Calculated properties

r2SCAN+rVV10 gives AgHg2GaS4(001) [I-42m] a CBM depth below vacuum (semi-local functional) of 5.03 eV and a surface ionisation potential from a semi-local functional of 5.56 eV.

r2SCAN+rVV10 predicts that monoclinic copper germanium sulfide(010) (remark: a learned potential puts a cut that couldn't be used 0.08 J/m² lower) has a CBM depth below vacuum (semi-local functional) of 4.52 eV and a surface ionisation potential from a semi-local functional of 5.21 eV.

r2SCAN+rVV10 gives CsMgScSe2S(100) [P2/m] (remark: about 1.9 eV more on a face of like energy) a CBM depth below vacuum (semi-local functional) of 1.79 eV and a surface ionisation potential from a semi-local functional of 3.18 eV.

r2SCAN+rVV10 predicts that Ga2Si2O7(100) [P21/c] has a CBM depth below vacuum (semi-local functional) of 4.47 eV and a surface ionisation potential from a semi-local functional of 9.06 eV.

r2SCAN+rVV10 predicts that Sb8Se9S3(001) [P-1] has a CBM depth below vacuum (semi-local functional) of 4.03 eV and a surface ionisation potential from a semi-local functional of 5.18 eV.

r2SCAN+rVV10 gives thorium nitride fluoride(0001) [R-3m] a CBM depth below vacuum (semi-local functional) of 1.75 eV and a surface ionisation potential from a semi-local functional of 4.30 eV.